- C26H18Cl6FeN10S2 (No. 2): HSE06 hybrid DFT theoretical band gap 2.58 eV
- TiNbSi2As2 (P4mm): HISS atomic volume 15.5 Å3/atom
- Zn2AuGaTe4 (No. 121), T = 300 K: r²SCAN+rVV10 κL,a 1.7 W/m-K, lattice thermal conductivity along the b axis 1.7 W/m-K, c-axis phonon thermal conductivity kph 1.4 W/m-K
- Mo7Cr(11-23) (No. 166): r2SCAN meta-GGA work function Φ 4.09 eV